DFT results

Crystal, Space group, Case, Theory, Atomic volume [Å³/atom]
YScNi2Bi2, Pm, -, DFT (r2SCAN), 21.2
Zr2Ta2CN3, Imm2, -, DFT (PBEsol), 11.7
HfRuIr6, P4/mmm, -, DFT (PBEsol), 14.5
KHoBeF6, P21/m, -, DFT (r2SCAN), 12.9
CoPt4Ni, P4/mmm, -, DFT (PBEsol), 13.6
chalcopyrite LiAlTe2, -, -, r2SCAN+rVV10, 29.8
Fe6Al2GaB6, C2/m, -, SevenNet-0 (machine-learned potential), 9.3
Al4ZrGeS10, Amm2, -, DFT (r2SCAN), 20.7
PtAuNi2Si2, P3m1, -, DFT (PBEsol), 13.7
Ag2CuPSe4, I-4, -, DFT (r2SCAN), 23.3
NiAs-type ScTe, -, -, MS1, 25.7
Hf4TiSe5Te5, P3m1, +0.75% uniaxial deformation along [1-100], r2SCAN+rVV10, 27.5
Cu3S2F2, P21/c, -, DFT (r2SCAN), 15.5
C2H5N3S2, P21, -, r2SCAN+rVV10, 10.8
AgCoSe2, R3m, -, DFT (r2SCAN), 19.0
ordered In2.5Ga0.5S4, I-4, -, DFT (PBEsol), 22.8